zirconium germanate (Pmmn) by r2SCAN meta-GGA -> unit-cell volume (12 atoms) 128.2 Å³